First-principles data

tetragonal Fe3AlSiGe [P4mm, #99]
functional: AM05
remark: doubtful: it includes the strain energy of another functional's geometry
ΔE relative to the P4/mmm configuration: -6.160 meV atom⁻¹